Simulation summary

Calculations on orthorhombic Cr₂MoO₈ (Cmm2, orthorhombic) with r²SCAN+U+rVV10 yield an intralayer electron effective mass of 1.1 m₀, an electron effective mass mn* (density of states) of 3.4 m₀, an effective density of states at the conduction band edge at 300 K of 1.6e+20 cm⁻³, a separation between the lowest conduction band and the next one of the same spin of 0.08 eV, a hole mass of 11 m₀ and an in-plane hole mass of 8.8 m₀.

Calculations on triclinic MoTe₄Br (P1̄, triclinic) with r²SCAN+rVV10 yield an intralayer electron effective mass of 0.45 m₀, an electron effective mass mn* (density of states) of 0.98 m₀, an effective density of states at the conduction band edge at 300 K of 2.4e+19 cm⁻³, an energy of the next conduction band above the lowest one of 0.30 eV, a hole mass of 1.0 m₀ and an in-plane hole mass of 1.0 m₀.

With r²SCAN+U+rVV10, we obtain for orthorhombic NiRh₂F₁₁ (Iba2, orthorhombic) an intralayer electron effective mass of 7.5 m₀, an electron effective mass mn* (density of states) of 8.6 m₀, an effective density of states at the conduction band edge at 300 K of 6.3e+20 cm⁻³, a separation between the lowest conduction band and the next one of the same spin of 0.00 eV, a ΔE from CBM to opposite-spin CBM of 1.90 eV and a hole mass of 13 m₀.

With r²SCAN+rVV10, we obtain for monoclinic ZrTe₂S₆ (C2/m, monoclinic) an intralayer electron effective mass of 0.37 m₀, an electron effective mass mn* (density of states) of 1.7 m₀, an effective density of states at the conduction band edge at 300 K of 5.7e+19 cm⁻³, an energy of the next conduction band above the lowest one of 0.07 eV, a hole mass of 0.50 m₀ and an in-plane hole mass of 0.34 m₀.

With r²SCAN+U+rVV10, we obtain for monoclinic CoSeO₃·H₂O (P2₁/c, monoclinic) an intralayer electron effective mass of 30 m₀, an electron effective mass mn* (density of states) of 22 m₀, an effective density of states at the conduction band edge at 300 K of 2.6e+21 cm⁻³, a separation between the lowest conduction band and the next one of the same spin of 0.00 eV, a hole mass of 3.9 m₀ and an in-plane hole mass of 2.7 m₀.